{"formula": "Ti-Nb-W-Al compound TiNbWAl9", "sg": "Fmm2", "xc": "PET-OMAD-S (machine-learned potential)", "unit cell volume (Z = 4) [Å³]": 731.9}